KLaTa$_2$O$_7$ (Amm2, No. 38) by DFT-r2SCAN => K$_0$ 82 GPa